Computed values

HSE06 + spin-orbit coupling run on Sr6TeSe2S3 (No. 12), holes finished: Seebeck coefficient S at T = 300 K and doping concentration 1e+18 cm⁻³ = 454 μV/K, Seebeck coefficient S at T = 300 K and doping concentration 1e+19 cm⁻³ = 262 μV/K, Seebeck coefficient S at T = 300 K and doping concentration 1e+20 cm⁻³ = 109 μV/K, Seebeck coefficient S at T = 300 K and doping concentration 1e+21 cm⁻³ = 23 μV/K
HSE06 + spin-orbit coupling run on GeAs2O7 (No. 2), holes (remark: The holes are so heavy that they may hop rather than move in bands, which the calculation assumes) finished: Seebeck coefficient S at T = 300 K and doping concentration 1e+18 cm⁻³ = 707 μV/K, Seebeck coefficient S at T = 300 K and doping concentration 1e+19 cm⁻³ = 509 μV/K, Seebeck coefficient S at T = 300 K and doping concentration 1e+20 cm⁻³ = 311 μV/K, Seebeck coefficient S at T = 300 K and doping concentration 1e+21 cm⁻³ = 126 μV/K
HSE06 + spin-orbit coupling run on ZnV2O2F8 (No. 2), electron carriers (remark: The electrons are so heavy that they may hop rather than move in bands, which the calculation assumes) finished: Seebeck coefficient S at T = 300 K and doping concentration 1e+18 cm⁻³ = -822 μV/K, Seebeck coefficient S at T = 300 K and doping concentration 1e+19 cm⁻³ = -624 μV/K, Seebeck coefficient S at T = 300 K and doping concentration 1e+20 cm⁻³ = -426 μV/K, Seebeck coefficient S at T = 300 K and doping concentration 1e+21 cm⁻³ = -229 μV/K
r2SCAN + spin-orbit coupling run on tetragonal Ru2Ge3, holes (remark: The undoped crystal's own electrons and holes change the coefficient by 10 μV/K or more up to 10¹⁸ per cm³ at 600 K and up to 10¹⁹ at 900 K, and the second set's often at heavier doping and lower temperature too. Those values hang on the gap, and on giving electrons and holes the same relaxation time. HSE06 gives these bands a gap of 0.78 eV) finished: Seebeck coefficient S at T = 300 K and doping concentration 1e+18 cm⁻³ = 351 μV/K, Seebeck coefficient S at T = 300 K and doping concentration 1e+19 cm⁻³ = 166 μV/K, Seebeck coefficient S at T = 300 K and doping concentration 1e+20 cm⁻³ = 47 μV/K
HSE06 + spin-orbit coupling run on Ba4RhSbO8 (No. 65), electron carriers finished: Seebeck coefficient S at T = 300 K and doping concentration 1e+18 cm⁻³ = -554 μV/K, Seebeck coefficient S at T = 300 K and doping concentration 1e+19 cm⁻³ = -356 μV/K, Seebeck coefficient S at T = 300 K and doping concentration 1e+20 cm⁻³ = -159 μV/K, Seebeck coefficient S at T = 300 K and doping concentration 1e+21 cm⁻³ = -24 μV/K
HSE06 + spin-orbit coupling run on Sn2GeF6 (No. 2), holes finished: Seebeck coefficient S at T = 300 K and doping concentration 1e+18 cm⁻³ = 632 μV/K, Seebeck coefficient S at T = 300 K and doping concentration 1e+19 cm⁻³ = 434 μV/K, Seebeck coefficient S at T = 300 K and doping concentration 1e+20 cm⁻³ = 240 μV/K, Seebeck coefficient S at T = 300 K and doping concentration 1e+21 cm⁻³ = 70 μV/K
HSE06 + spin-orbit coupling run on BiAs3S6 (No. 11), holes finished: Seebeck coefficient S at T = 300 K and doping concentration 1e+18 cm⁻³ = 577 μV/K, Seebeck coefficient S at T = 300 K and doping concentration 1e+19 cm⁻³ = 380 μV/K, Seebeck coefficient S at T = 300 K and doping concentration 1e+20 cm⁻³ = 189 μV/K, Seebeck coefficient S at T = 300 K and doping concentration 1e+21 cm⁻³ = 28 μV/K
r2SCAN + spin-orbit coupling run on BaPd(IO3)4 (No. 1), holes (remark: The holes are so heavy that they may hop rather than move in bands, which the calculation assumes) finished: Seebeck coefficient S at T = 300 K and doping concentration 1e+18 cm⁻³ = 762 μV/K, Seebeck coefficient S at T = 300 K and doping concentration 1e+19 cm⁻³ = 563 μV/K, Seebeck coefficient S at T = 300 K and doping concentration 1e+20 cm⁻³ = 365 μV/K, Seebeck coefficient S at T = 300 K and doping concentration 1e+21 cm⁻³ = 167 μV/K
r2SCAN + spin-orbit coupling run on barium strontium calcium telluride (Ba2SrCaTe4) (No. 10), holes finished: Seebeck coefficient S at T = 300 K and doping concentration 1e+18 cm⁻³ = 458 μV/K, Seebeck coefficient S at T = 300 K and doping concentration 1e+19 cm⁻³ = 268 μV/K, Seebeck coefficient S at T = 300 K and doping concentration 1e+20 cm⁻³ = 109 μV/K, Seebeck coefficient S at T = 300 K and doping concentration 1e+21 cm⁻³ = 32 μV/K
r2SCAN + spin-orbit coupling run on triclinic Na4P4O12·4H2O, holes (remark: The holes are so heavy that they may hop rather than move in bands, which the calculation assumes) finished: Seebeck coefficient S at T = 300 K and doping concentration 1e+18 cm⁻³ = 733 μV/K, Seebeck coefficient S at T = 300 K and doping concentration 1e+19 cm⁻³ = 535 μV/K, Seebeck coefficient S at T = 300 K and doping concentration 1e+20 cm⁻³ = 336 μV/K, Seebeck coefficient S at T = 300 K and doping concentration 1e+21 cm⁻³ = 141 μV/K
HSE06 + spin-orbit coupling run on BaSrMgAsP (No. 36), electron carriers finished: Seebeck coefficient S at T = 300 K and doping concentration 1e+18 cm⁻³ = -392 μV/K, Seebeck coefficient S at T = 300 K and doping concentration 1e+19 cm⁻³ = -202 μV/K, Seebeck coefficient S at T = 300 K and doping concentration 1e+20 cm⁻³ = -63 μV/K, Seebeck coefficient S at T = 300 K and doping concentration 1e+21 cm⁻³ = -34 μV/K
r2SCAN + spin-orbit coupling run on CsLaCdTe3 (Cmcm), holes finished: Seebeck coefficient S at T = 300 K and doping concentration 1e+18 cm⁻³ = 481 μV/K, Seebeck coefficient S at T = 300 K and doping concentration 1e+19 cm⁻³ = 289 μV/K, Seebeck coefficient S at T = 300 K and doping concentration 1e+20 cm⁻³ = 135 μV/K, Seebeck coefficient S at T = 300 K and doping concentration 1e+21 cm⁻³ = 39 μV/K
r2SCAN + spin-orbit coupling run on ScSiTe3 (No. 162), electron carriers (remark: The undoped crystal's own electrons and holes change the coefficient by 10 μV/K or more up to 10¹⁸ per cm³ at 600 K and up to 10¹⁹ at 900 K, and the second set's often at heavier doping and lower temperature too. Those values, of which some even have their sign reversed, hang on the gap, and on giving electrons and holes the same relaxation time. r2SCAN usually makes a gap too narrow. HSE06 gives these bands a gap of 0.97 eV) finished: Seebeck coefficient S at T = 300 K and doping concentration 1e+18 cm⁻³ = -550 μV/K, Seebeck coefficient S at T = 300 K and doping concentration 1e+19 cm⁻³ = -355 μV/K, Seebeck coefficient S at T = 300 K and doping concentration 1e+20 cm⁻³ = -177 μV/K, Seebeck coefficient S at T = 300 K and doping concentration 1e+21 cm⁻³ = -50 μV/K
HSE06 + spin-orbit coupling run on Ba3ZnSb2O9 (No. 194), electron carriers finished: Seebeck coefficient S at T = 300 K and doping concentration 1e+18 cm⁻³ = -347 μV/K, Seebeck coefficient S at T = 300 K and doping concentration 1e+19 cm⁻³ = -162 μV/K, Seebeck coefficient S at T = 300 K and doping concentration 1e+20 cm⁻³ = -50 μV/K
HSE06 + spin-orbit coupling run on stannite-type Cu2HgSiTe4, holes finished: Seebeck coefficient S at T = 300 K and doping concentration 1e+18 cm⁻³ = 430 μV/K, Seebeck coefficient S at T = 300 K and doping concentration 1e+19 cm⁻³ = 238 μV/K, Seebeck coefficient S at T = 300 K and doping concentration 1e+20 cm⁻³ = 84 μV/K, Seebeck coefficient S at T = 300 K and doping concentration 1e+21 cm⁻³ = 31 μV/K
HSE06 + spin-orbit coupling run on stibnite-type bismuth trisulfide, electron carriers finished: Seebeck coefficient S at T = 300 K and doping concentration 1e+18 cm⁻³ = -477 μV/K, Seebeck coefficient S at T = 300 K and doping concentration 1e+19 cm⁻³ = -280 μV/K, Seebeck coefficient S at T = 300 K and doping concentration 1e+20 cm⁻³ = -102 μV/K, Seebeck coefficient S at T = 300 K and doping concentration 1e+21 cm⁻³ = -21 μV/K